1. K(NH3)BH4 [R3m]: DFT-PBE unit cell volume (hexagonal axes) 337.8 Å³, number of formula units Z 3
2. C5H4N2S2 [P21/m]: rVV10 unit cell volume 307.7 Å³, number of atoms in the cell 26
3. TiW2NiSi4 [Pm]: DFT-HSE06 unit cell volume 108.5 Å³, number of atoms in the cell 8
4. CuZnO2 [R3m]: DFT-r2SCAN unit cell volume (hexagonal axes) 275.2 Å³, number of atoms in the cell 24
5. Ti3AlN2 [P63/mmc]: r2SCAN+rVV10 unit cell volume (Z = 2) 141.5 Å³, volume per atom 11.79 Å³
6. La5RhTe4 [P4/nmm]: DFT-PBEsol unit cell volume 629.8 Å³, number of atoms in the cell 20
7. niobium: DFT-r2SCAN unit cell volume 35.99 Å³, number of atoms in the cell 2
8. Nb4ZnC2As [Amm2]: MACE-MPA-0 (machine-learned potential) unit cell volume 235.9 Å³, number of formula units Z 2, volume per atom 14.75 Å³